Simulation summary

[DFT (LDA)] zinc-blende MnO: cell volume = 91.18 Å³, number of formula units Z = 4
[DFT-r2SCAN] wurtzite AlN (P63mc): cell volume (4 atoms) = 41.54 Å³
[PET-OMat-S (machine-learned potential)] SrCa3MgIn3 (R3m, No. 160): cell volume (hexagonal axes, Z = 3) = 730.0 Å³, volume per atom = 30.42 Å³
[r2SCAN+rVV10] vacancy-ordered double perovskite Cs2TiBr6: cell volume = 1197 Å³, number of atoms in the cell = 36
[DFT (LDA)] GaI (C2/m, No. 12): cell volume (Z = 16) = 1011 Å³
[PET-MAD-S 1.6 (machine-learned potential)] Al2PBi (I-42d, No. 122): cell volume = 410.9 Å³, number of formula units Z = 4
[PBE+D3(BJ)] In3GaP2Sb2 (Fmm2): cell volume = 920.7 Å³, number of atoms in the cell = 32, volume per atom = 28.77 Å³
[HSE06+D3] GeBr4 (I-42m): cell volume (10 atoms) = 389.9 Å³